Crystal & Space group & Theory & m*$_{DOS}$ (electrons) [m_0] & Effective density of states at the conduction band edge at room temperature [cm⁻³] & Energy separation between the two lowest conduction bands [eV] & Hole effective mass [m_0] & DOS effective mass m*$_{DOS}$ (holes) [m_0] & N$_{v}$ at room temperature [cm⁻³] \\
\hline
tetragonal FFr$_{2}$H & I4$_{1}$/amd & r²SCAN+rVV10 & 1.6 & 5.2e+19 & 0.00 & 0.84 & 3.0 & 1.3e+20 \\
rhombohedral Cd$_{2}$O$_{6}$TeZn & R3 & r2SCAN & 0.22 & 2.6e+18 & 3.41 & 2.7 & 3.9 & 1.9e+20 \\